Simulation summary

| Crystal | Space group | Case | Theory | Result |
|---|---|---|---|---|
| rhombohedral Sn8Au6Ba | #148 | - | DFT-r2SCAN | DOS at EF 0.44 per eV per atom |
| Ag4Zn5Sn | Immm | - | DFT-r2SCAN | bare conduction-electron plasma energy Ep 7.16 eV; minimum unscreened ħω_p over polarizations 7.10 eV; first (lowest) plasmon energy 10.75 eV; plasmonic quality factor −ε1/ε2 at 633 nm 1.4; solar absorptance αs (opaque) 23 %; fraction of daylight transmitted by a 10-nm-thick film 31 % |
| rhombohedral SnGa3Co4 | #166 | - | DFT-r2SCAN | formation energy per atom 0.0 eV per atom |
| tetragonal BiSr2F2 | #139 | - | DFT-HSE06 | wavenumber of the lowest-lying optical phonon at the Brillouin zone centre (negative if imaginary) 68.18 cm-1 |
| orthorhombic Fr3VCl6·4H2O | #71 | - | r²SCAN+U | electron occupation of the 3p subshell per chlorine atom 5.7; DOS-weighted average of E − E_VBM over occupied Cl 3p states -1.38 eV |
| brannerite-type ZnV2O6 | C2/m | Zn vacancy | r²SCAN with HSE06 band edges | (+3/+4) charge transition level above the VBM 0.40 eV; (+3/+4) charge transition level below the CBM 3.41 eV; (+2/+3) charge transition level above the VBM 0.80 eV; (+2/+3) charge transition level below the CBM 3.02 eV |
| hafnium digermanide (010) on Sr3Sn2O7 (100) | - | - | r²SCAN+rVV10 | d_min (film–substrate) 1.88 Å; interface dipole 3.01 eV |
| Y2Re3Si5 | P4/mnc | - | DFT-r2SCAN | DOS at EF 0.35 per eV per atom |